Task: estimate the PBEsol+DMFT result for Sr3HfTi2Pt6 (Cmmm).
Answer: electronic specific heat coefficient Cel/T 18.91 mJ/(mol K²)